PbIr₂S₆ (P3̄1m, trigonal) | r2SCAN | average DOS within approximately ±0.2 eV of the Fermi level 1.002 states/eV per atom
Mg₂Pd₃Ga (P3̄m1, trigonal) | HSE06 | average DOS within approximately ±0.2 eV of the Fermi level 0.314 states/eV per atom
Ti₄IrZn₃ (P4/mmm, tetragonal) | rev-vdW-DF2 | average DOS within approximately ±0.2 eV of the Fermi level 0.837 states/eV per atom
ScIr₂Cd (Fm3̄m, cubic), cell parameters taken from ScIr₂In | r2SCAN | average DOS within approximately ±0.2 eV of the Fermi level 0.459 states/eV per atom | Fermi velocity averaged over the Fermi surface 6.965 10⁵ m/s
LaPt₂Al₂ (P4/nmm, tetragonal) | PBEsol | average DOS within approximately ±0.2 eV of the Fermi level 0.778 states/eV per atom
dicalcium cuprate (Immm, orthorhombic), pressurized to 20 GPa | PBEsol | average DOS within approximately ±0.2 eV of the Fermi level 0.108 states/eV per atom
Cu₂CoAl₃ (P4/mmm, tetragonal) | LDA+SOC | average DOS within approximately ±0.2 eV of the Fermi level 0.411 states/eV per atom | max. atomic spin moment ms 0.227 μB | maximum on-site orbital magnetic moment (absolute value) 0.011 μB
Co2NiAl3 (P4/mmm) | r2SCAN+rVV10 | average DOS within approximately ±0.2 eV of the Fermi level 0.560 states/eV per atom
Nb₂MoCu (P4/mmm, tetragonal) | SCAN | average DOS within approximately ±0.2 eV of the Fermi level 0.796 states/eV per atom | Fermi velocity averaged over the Fermi surface 3.554 10⁵ m/s
Ca₂Zn₃In (Cm, monoclinic) | r2SCAN | average DOS within approximately ±0.2 eV of the Fermi level 0.436 states/eV per atom
In₃GaN₃Sb (P3m1, trigonal), cell parameters taken from In₃AlN₃Sb | HSE06 | average DOS within approximately ±0.2 eV of the Fermi level 0.134 states/eV per atom
molybdenum phosphide (P6₃/mmc, hexagonal), biaxial ε∥ = -1%, (0001) plane | TPSS | average DOS within approximately ±0.2 eV of the Fermi level 0.423 states/eV per atom | Fermi velocity averaged over the Fermi surface 5.960 10⁵ m/s